Simulation summary

A15 V3Ge (space group Pm-3n) was studied in HSE06 hybrid DFT, where its unit cell volume equals 105.1 Å³ and its number of formula units Z equals 2.
Within MACE-MPA-0 (machine-learned potential), ScGaN2 (space group P3m1) is found to have a unit-cell volume of 52.35 Å³ and a number of formula units Z of 1.
SnNiS (space group P2_13) was studied in DFT (PBE), where its unit cell volume equals 208.0 Å³, its number of atoms in the cell equals 12 and its volume per atom equals 17.33 Å³.
Within rev-vdW-DF2, Sn3TiSe8 (space group P-3m1) is found to have a cell volume V (Z = 1) of 302.3 Å³ and a volume per atom of 25.19 Å³.